DFT results

(001) ordered GaSb<sub>0.75</sub>As<sub>0.25</sub> surface (space group I-42m, no. 121), top layer a half layer of Sb, then 2 Ga, from the bulk band edges; HSE; surface electron affinity 4.1 eV
δ′-SrSiO3 (space group P21/c), (100) surface, ending in O over O and Si, from the bulk band edges; HSE; surface electron affinity 1.6 eV
Ni<sub>5</sub>O<sub>8</sub> (nickel oxide) (space group C2/m, no. 12), (110) surface, top layer O, then Ni, from the bulk band edges; r2SCAN+U; surface electron affinity 4.1 eV
FePO4 (space group Cmcm), (111) surface, ending in half a plane of Fe over O, from the bulk band edges; r2SCAN+U; surface electron affinity 6.4 eV
(010) ordered In<sub>0.5</sub>Al<sub>0.5</sub>N surface (space group Pmc2<sub>1</sub>, no. 26), top layer InN, then Al, from the bulk band edges; HSE; surface electron affinity 3.4 eV
AuV<sub>2</sub>S<sub>4</sub> (gold vanadium sulfide) (space group Imm2, no. 44), (031) surface, top layer V, then S and S, from the bulk band edges; r²SCAN; surface electron affinity 5.3 eV
(100) Ag<sub>2</sub>GeTe<sub>3</sub> surface (space group Cmc2<sub>1</sub>, no. 36), top layer AgTe, then GeTe, from the bulk band edges; HSE; surface electron affinity 4.5 eV
Ca<sub>5</sub>Cu<sub>6</sub>O<sub>12</sub> (calcium copper oxide) (space group P2/c, no. 13), (001) surface, top layer Cu, then O and Ca, from the bulk band edges; r²SCAN; surface electron affinity 3.8 eV
Ca<sub>9</sub>Sn<sub>3</sub>O<sub>2</sub> (calcium tin oxide) (space group P-3m1, no. 164), (10-10) surface, top layer 2 Ca, then CaSnO, 2 Ca and CaSnO, from the bulk band edges; HSE; surface electron affinity 3.0 eV
CdSeSnTe, 2D sheet, +2% biaxial strain in its plane; r²SCAN (remark: doubtful); electron affinity 4.6 eV
Mg<sub>2</sub>RuH<sub>6</sub> (magnesium ruthenium hydride) (space group Fm-3m, no. 225), (111) surface, top layer MgH<sub>3</sub>, then Ru, from the bulk band edges; HSE; surface electron affinity 1.9 eV
MoS<sub>3</sub>SeW, 2D sheet; HSE12 (remark: doubtful); electron affinity 3.9 eV
KBiP₂S₇ (space group P2₁/c), (110) slab, top layer S, then S, from the bulk band edges; HSE; surface electron affinity 3.4 eV
MgZnCoF<sub>6</sub> (magnesium zinc cobalt fluoride) (space group P-31c, no. 163), (10-10) surface, top layer ZnF<sub>2</sub> (out of ZnCoF<sub>4</sub>), then CoF<sub>2</sub> (out of ZnCoF<sub>4</sub>) and Mg<sub>2</sub>F<sub>4</sub>, from the bulk band edges; HSE; surface electron affinity 2.0 eV
SrMg5P4 (space group P-3m1), (10-12) surface, ending in Mg over Mg and P, from the bulk band edges; r²SCAN; surface electron affinity 2.2 eV
MoSeTe, 2D sheet; GGA-PBEsol (remark: doubtful); electron affinity 3.4 eV